First-principles data

With r2SCAN+rVV10 with HSE06 band edges, we obtain for the AlInAs2(001) [P-4m2] [zincblende (100)]/SnO(001) [P4/nmm] interface a VBO (AlInAs2 − SnO) of -0.20 eV and a CBO (AlInAs2 − SnO) of 0.95 eV. Calculations on Hg2ZnO3 (Cmc2_1) with r²SCAN yield an optical dielectric constant (real part, 633 nm) of 4.6 and a dielectric loss factor ε″ at 633 nm wavelength of 3.1. With r2SCAN+rVV10, we obtain for SrLaAuTe3 (Pnma) an n-type DOS effective mass of 1.1 m0, a NC (300 K) of 3e+19 cm^-3, an energy offset of the second conduction band from the first of 0.00 eV, an effective mass of holes of 0.57 m0, a mh* (DOS) of 0.75 m0 and a NV (300 K) of 1.6e+19 cm^-3. With PBEsol, we obtain for Ba4H4At3I (I4mm) a heat of formation of -1.28 eV/atom. With r²SCAN, we obtain for CsW(PO4)2 (C2/m) a calculated bandgap energy of 0.21 eV. Calculations on Na4CdH6 (Cc) with r²SCAN yield a calculated bandgap energy of 4.46 eV. Calculations on In (Fddd) with r²SCAN yield an average atomic basin volume of indium from Bader analysis of 26.4 Å3. With r2SCAN+SOC, we obtain for TiMnRh4Zn2 (P4/mmm) a Rh orbital moment for magnetization along the b axis of -0.013 Bohr magnetons and an orbital moment μL of Rh for spins parallel to the a axis of 0.000 Bohr magnetons. Calculations on Mg6HfO8 (Fm-3m) with r²SCAN yield a ΔE_hull of 120 meV per atom, a cohesive energy of 5.64 eV/atom, a ρ of 4.78 g/cc and a spin-orbit-corrected formation energy per atom of -3.019 eV/atom. With r2SCAN+SOC, we obtain for Ti3FeCo4 (P4/mmm) a spin-only magnetisation of 0.84 T. With r²SCAN, we obtain for Sc2Ga2Al (Fdd2) a CIELAB lightness L* of 76, a CIELAB a* of 4, a CIELAB b* (+ yellow, − blue) of 7 and a CIELAB chroma of 8. With r2SCAN+rVV10, we obtain for NaAg2OsBr8 (P2/m) an Ag 4d PDOS per atom integrated over occupied states of 9.8, an EF-referenced center of mass of the occupied Ag 4d partial DOS of -2.84 eV, an Os 5d PDOS per atom integrated over occupied states of 6.2, an EF-referenced center of mass of the occupied Os 5d partial DOS of -3.58 eV, a Br 4p PDOS per atom integrated over occupied states of 5.3 and an EF-referenced center of mass of the occupied Br 4p partial DOS of -2.77 eV. Calculations on Y3Mg3Au2Ga (P-62m) with r²SCAN yield a density of states at the Fermi level with spin-orbit coupling of 0.67 per eV per atom. Calculations on conduction-band electrons in SrGaGeH (P3m1) with HSE06+SOC yield an absolute Seebeck coefficient S(T = 600 K) at doping level N = 1e+18 cm⁻³ of -586 uV/K, an absolute Seebeck coefficient S(T = 600 K) at doping level N = 1e+19 cm⁻³ of -388 uV/K, an absolute Seebeck coefficient S(T = 600 K) at doping level N = 1e+20 cm⁻³ of -196 uV/K and an absolute Seebeck coefficient S(T = 600 K) at doping level N = 1e+21 cm⁻³ of -59 uV/K. With r2SCAN+rVV10, we obtain for Ti2CrCN2 (Fmm2) a near-Fermi-level density of states (DOS, window half-width ≈ 0.4 eV) of 0.276 states/eV per atom and a highest spin magnetic moment among all atomic sites of 2.287 Bohr magnetons. Calculations on ZrPt6Al (P4/mmm) with MACE-MPA-0 (machine-learned potential) yield a lowest optical phonon frequency at Γ (imaginary shown as negative) of 79.47 cm⁻¹.